InGe2P in Cm
functional: r2SCAN
r2SCAN electronic dielectric constant: 13.03

barium tin phosphide (BaSn2P2) in R-3m, rhombohedral
functional: r2SCAN
r2SCAN electronic dielectric constant: 18.30